{"compound": "MoW2", "space_group": "I4/mmm", "system": "on the lattice of NbW2", "method": "PET-OMAD-S (machine-learned potential)", "lowest zone-centre optic mode frequency (negative when imaginary) [cm^-1]": 130.6}
{"compound": "Al3PAs2", "space_group": "I-4m2", "method": "DFT (LDA)", "lowest zone-centre optic mode frequency (negative when imaginary) [cm^-1]": 89.73}
{"compound": "α-germanium(II) telluride", "system": "(0001) in-plane biaxial strain of -3%, no out-of-plane cell relaxation", "method": "DFT (PBEsol)", "lowest zone-centre optic mode frequency (negative when imaginary) [cm^-1]": 94.21}
{"compound": "LiYTe2", "space_group": "R-3m", "method": "DFT (LDA)", "lowest zone-centre optic mode frequency (negative when imaginary) [cm^-1]": 97.77}
{"compound": "ScInN2", "space_group": "P4/mmm", "method": "PET-OMat-S (machine-learned potential)", "lowest zone-centre optic mode frequency (negative when imaginary) [cm^-1]": 152.5}
{"compound": "NiTe2 (nickel ditelluride)", "system": "ultrathin sheet", "method": "PET-OMat-S (machine-learned potential)", "lowest zone-centre optic mode frequency (negative when imaginary) [cm^-1]": 102.5}
{"compound": "antifluorite dilithium selenide", "system": "uniaxial [111] strain of -2%", "method": "DFT (PBEsol)", "lowest zone-centre optic mode frequency (negative when imaginary) [cm^-1]": 284.8, "average κ_L at 300 K [W/(m·K)]": 11.34, "in-plane (⊥ c) lattice thermal conductivity at 300 K [W/(m·K)]": 10.95, "κ_L along the c axis at 300 K [W/(m·K)]": 12.12, "lattice thermal conductivity (κ_xx + κ_yy + κ_zz)/3 at 300 K with one isotope per element [W/(m·K)]": 12.41}
{"compound": "AgCuAl", "space_group": "F-43m", "method": "DFT (r2SCAN)", "lowest zone-centre optic mode frequency (negative when imaginary) [cm^-1]": 168.9, "electron-phonon coupling strength λ": 0.515, "average distance an electron travels between collisions at 300 K [nm]": 11.82}